Simulation summary

Crystal & Symmetry & Case & Method & Remark & Result \\
\hline
Pu3CSb & Pm-3m, cubic & - & r2SCAN & - & energy above hull 0.0 meV/atom; cohesive energy 4.62 eV/atom; states at Fermi level 1.94 per eV per atom; unenhanced Sommerfeld coefficient 22.85 mJ/(mol K²); density 12.05 g/cm³; formation energy with spin-orbit coupling -0.630 eV/atom \\
Sr2Ca2CoFe3O12 & Pm, monoclinic & - & r2SCAN+U & - & energy above hull 45 meV/atom; states at Fermi level 0.13 per eV per atom; unenhanced Sommerfeld coefficient 6.0 mJ/(mol K²); density 5.05 g/cm³ \\
Ba2Mn(BO3)2 & R-3m, rhombohedral & - & r2SCAN+U & - & vibrational entropy (50 K) 23 J/(mol K); vibrational entropy (100 K) 74 J/(mol K); vibrational entropy (200 K) 165 J/(mol K); vibrational entropy (298 K) 236 J/(mol K); vibrational entropy (600 K) 388 J/(mol K); vibrational entropy (1000 K) 517 J/(mol K) \\
BaNi6As2 & P4/mmm, tetragonal & - & r2SCAN & - & energy above hull 83 meV/atom; cohesive energy 4.31 eV/atom; states at Fermi level 0.81 per eV per atom; unenhanced Sommerfeld coefficient 17.28 mJ/(mol K²); density 7.46 g/cm³ \\
GdBiO3 & R-3, rhombohedral & - & r2SCAN & - & isochoric heat capacity (50 K) 27.5 J/(mol K); isochoric heat capacity (100 K) 57.5 J/(mol K); isochoric heat capacity (200 K) 92.0 J/(mol K); isochoric heat capacity (298 K) 107.0 J/(mol K); isochoric heat capacity (600 K) 119.5 J/(mol K); isochoric heat capacity (1000 K) 123.0 J/(mol K) \\
PtSnSi & R-3m, rhombohedral & - & r2SCAN & - & energy above hull 32 meV/atom; cohesive energy 4.96 eV/atom; states at Fermi level 0.35 per eV per atom; unenhanced Sommerfeld coefficient 2.46 mJ/(mol K²); density 9.55 g/cm³; formation energy with spin-orbit coupling -0.420 eV/atom \\
Rb2PaUTe4 & P2/m, monoclinic & - & r2SCAN+rVV10 & - & energy above hull 8 meV/atom; cohesive energy 4.26 eV/atom; states at Fermi level 0.29 per eV per atom; unenhanced Sommerfeld coefficient 5.36 mJ/(mol K²); density 6.34 g/cm³; formation energy with spin-orbit coupling -1.170 eV/atom \\
Co2AgAl4 & R-3m & (11-20) surface, 5.6 Å film & PBEsol+DMFT & - & electronic heat capacity coefficient γ 33.565 mJ/(mol K²) \\
melt-quenched amorphous zinc silicon oxide (Zn0.8Si0.2O1.2) & - & - & r2SCAN+rVV10 & a learned potential made the glass & vibrational entropy at 300 K 2.56 k_B per atom; zero-point energy 69.7 meV/atom \\
Fe2Bi3 & R-3c, rhombohedral & - & r2SCAN & - & energy above hull 324 meV/atom; cohesive energy 2.91 eV/atom; states at Fermi level 0.55 per eV per atom; unenhanced Sommerfeld coefficient 6.45 mJ/(mol K²); density 10.25 g/cm³; formation energy with spin-orbit coupling 0.362 eV/atom \\
BaSr2SiO & P4/mmm, tetragonal & - & r2SCAN+rVV10 & - & energy above hull 62 meV/atom; cohesive energy 4.21 eV/atom; states at Fermi level 0.014 per eV per atom; unenhanced Sommerfeld coefficient 0.15 mJ/(mol K²); density 4.38 g/cm³ \\
Ti2FeN & P6_3/mmc, hexagonal & - & PBEsol+DMFT & - & electronic heat capacity coefficient γ 7.152 mJ/(mol K²) \\
AgGa & R-3m & - & r2SCAN & - & energy above hull 43 meV/atom; cohesive energy 2.82 eV/atom; states at Fermi level 0.26 per eV per atom; unenhanced Sommerfeld coefficient 1.20 mJ/(mol K²); density 8.62 g/cm³ \\
CaSnGe & Cmcm, orthorhombic & - & r2SCAN & - & energy above hull 104 meV/atom; cohesive energy 3.52 eV/atom; states at Fermi level 0.41 per eV per atom; unenhanced Sommerfeld coefficient 2.91 mJ/(mol K²); density 5.02 g/cm³; formation energy with spin-orbit coupling -0.450 eV/atom \\
Rb2ThPuS4 & P2/m, monoclinic & - & r2SCAN+rVV10 & - & energy above hull 44 meV/atom; cohesive energy 4.97 eV/atom; states at Fermi level 0.31 per eV per atom; unenhanced Sommerfeld coefficient 5.76 mJ/(mol K²); density 5.61 g/cm³; formation energy with spin-orbit coupling -1.945 eV/atom \\
TiAs2 & P6422 & - & PBEsol+DMFT & - & electronic heat capacity coefficient γ 4.047 mJ/(mol K²) \\
Fe6PtNi & Fm-3m, cubic & - & PBEsol+DMFT & - & electronic heat capacity coefficient γ 155.68 mJ/(mol K²) \\
AgPdO2 & Pmmm & - & r2SCAN & - & energy above hull 38 meV/atom; cohesive energy 3.56 eV/atom; states at Fermi level 0.38 per eV per atom; unenhanced Sommerfeld coefficient 3.56 mJ/(mol K²); density 7.50 g/cm³ \\
Th2BI2 & R-3m & - & r2SCAN+rVV10, harmonic & - & top of the phonon spectrum by r2SCAN 422 cm⁻¹; vibrational entropy at 298 K by r2SCAN 204.0 J/(mol K); frequency of the most imaginary phonon by r2SCAN with dispersion forces (negative, or 0 if there is none) 0 cm⁻¹ \\
GdRh3B & Pm-3m & - & r2SCAN & - & energy above hull 0.0 meV/atom; cohesive energy 6.10 eV/atom; states at Fermi level 0.44 per eV per atom; unenhanced Sommerfeld coefficient 5.20 mJ/(mol K²); density 10.74 g/cm³ \\
TiCoAl & P-62m, hexagonal & - & PBEsol+DMFT & - & electronic heat capacity coefficient γ 5.730 mJ/(mol K²) \\
Nb4W5 & I4/mmm & +3.6% uniaxial strain along [110] & PBEsol+DMFT & - & electronic heat capacity coefficient γ 12.357 mJ/(mol K²) \\
ZrTi4Ir5 & P4/mmm, tetragonal & - & r2SCAN & - & energy above hull 38 meV/atom; cohesive energy 6.94 eV/atom; states at Fermi level 0.72 per eV per atom; unenhanced Sommerfeld coefficient 17.0 mJ/(mol K²); density 13.42 g/cm³; formation energy with spin-orbit coupling -0.927 eV/atom \\
LaFe4Al8 & I4/mmm, tetragonal & - & r2SCAN & - & vibrational entropy (50 K) 13 J/(mol K); vibrational entropy (100 K) 72 J/(mol K); vibrational entropy (200 K) 212 J/(mol K); vibrational entropy (298 K) 321 J/(mol K); vibrational entropy (600 K) 534 J/(mol K); vibrational entropy (1000 K) 697 J/(mol K) \\
SrScAu4Zn2 & R-3m, rhombohedral & - & r2SCAN & - & energy above hull 102 meV/atom; cohesive energy 3.38 eV/atom; states at Fermi level 0.44 per eV per atom; unenhanced Sommerfeld coefficient 8.32 mJ/(mol K²); density 10.69 g/cm³; formation energy with spin-orbit coupling -0.591 eV/atom \\
RhPtGe & F-43m, cubic & - & r2SCAN & - & energy above hull 0.0 meV/atom; cohesive energy 5.51 eV/atom; states at Fermi level 0.35 per eV per atom; unenhanced Sommerfeld coefficient 2.46 mJ/(mol K²); density 12.93 g/cm³; formation energy with spin-orbit coupling -0.484 eV/atom \\
LaNiSb3 & Pbcm, orthorhombic & - & r2SCAN & - & energy above hull 8 meV/atom; cohesive energy 3.97 eV/atom; states at Fermi level 0.27 per eV per atom; unenhanced Sommerfeld coefficient 3.20 mJ/(mol K²); density 7.48 g/cm³; formation energy with spin-orbit coupling -0.721 eV/atom \\
MoIr2Co & Cmcm, orthorhombic & +0.75% (001) biaxial strain & PBEsol+DMFT & - & electronic heat capacity coefficient γ 12.172 mJ/(mol K²) \\
Y4PSe2 & R-3m, rhombohedral & - & r2SCAN+rVV10 & - & energy above hull 19 meV/atom; cohesive energy 5.52 eV/atom; states at Fermi level 0.38 per eV per atom; unenhanced Sommerfeld coefficient 6.30 mJ/(mol K²); density 5.11 g/cm³ \\
La2FeRu2 & Immm, orthorhombic & - & r2SCAN & - & energy above hull 61 meV/atom; cohesive energy 5.16 eV/atom; states at Fermi level 0.48 per eV per atom; unenhanced Sommerfeld coefficient 5.60 mJ/(mol K²); density 8.40 g/cm³ \\
Sr2AgO3 & Immm & - & r2SCAN & - & energy above hull 0.0 meV/atom; cohesive energy 4.61 eV/atom; states at Fermi level 0.10 per eV per atom; unenhanced Sommerfeld coefficient 1.44 mJ/(mol K²); density 5.85 g/cm³ \\
kesterite copper zinc silicon selenide (Cu2ZnSiSe4) & - & - & r2SCAN & - & vibrational entropy (50 K) 36.0 J/(mol K); vibrational entropy (100 K) 101.6 J/(mol K); vibrational entropy (200 K) 206.4 J/(mol K); vibrational entropy (298 K) 278.4 J/(mol K); vibrational entropy (600 K) 412.0 J/(mol K); vibrational entropy (1000 K) 512.8 J/(mol K) \\